SRO327 in No. 139, (001)-plane biaxial strain: -1.6% | DFT-PBEsol | magnetization M: 0.14 μB/atom
Hf5MoSi4 in No. 83, neutral Mo interstitial, supercell of 30 atoms | r2SCAN+SOC | near-Fermi-level density of states (DOS, window half-width ≈ 0.4 eV): 0.426 states/eV per atom
Au3Ca2Sn4Zn in No. 115 | DFT-r2SCAN | Sn 5p orbital occupancy per atom: 3.3 | centroid of the occupied Sn 5p PDOS (EF = 0): -3.08 eV
AgSe4Sn2 in No. 227 | r2SCAN+rVV10 | L* (CIELAB colour): 61 | CIE a*: -3 | b* value: -2 | C*: 4
orthorhombic LaGaO3(001)/C-type Dy2O3(110) interface | r2SCAN+rVV10 | work of separation per unit area: 1.63 J/m^2 | shortest distance across the interface: 2.24 angstrom | potential step due to the interface dipole: 1.42 eV
Sc2AuGa2 in P4/mbm | DFT-r2SCAN | shear modulus: 64.1 GPa | E-modulus: 159 GPa | Poisson ratio (ν): 0.24 | crystallographic density Dx: 7.66 g/cm³ | B: 102 GPa | universal anisotropy index A^U: 0.17
Ir3PtV2 in No. 65 | r2SCAN + spin-orbit coupling | magneto-crystalline anisotropy energy density K_MCA: 2.09 MJ/m³ | magnetic anisotropy energy (MAE): 0.55 meV per magnetic atom | anisotropy field: 25 T | magnetic hardness parameter κ: 7.86 | total spin magnetisation (μ₀M_spin): 0.21 T
C18H4N2O4 in No. 14 | r2SCAN+rVV10 | energy above the convex hull: 354 meV per atom | E_coh: 6.08 eV per atom | crystallographic density Dx: 1.61 g/cm³
Al3Ca2Mg in No. 166 | DFT-PBEsol | ρλ figure of merit for basal-plane transport: 10.24 10⁻¹⁶ Ω m² | ρλ product along [001]: 14.37 10⁻¹⁶ Ω m² | polycrystalline Poisson's ratio ν (Hill average): 0.204 | aggregate compressional wave velocity VP: 6.576 km s⁻¹ | vt (polycrystal): 4.008 km s⁻¹ | Debye temperature (elastic): 468.4 K
SeTeZr in No. 156 | DFT-HSE06 (remark: without spin-orbit coupling) | calculated E_gap: 0.17 eV
MgPt7Ge2 in I4/mmm, (116) surface | DFT-r2SCAN | workfunction: 5.13 eV
La4N2Se3 in C2/c, As on Se's site, site 8f at 0.12 0.13 0.54 | DFT-HSE06 | trap level Et − Ev (0/+1): 0.83 eV | trap depth Ec − Et (0/+1): 1.55 eV | trap level Et − Ev (-1/0): 0.98 eV | trap depth Ec − Et (-1/0): 1.41 eV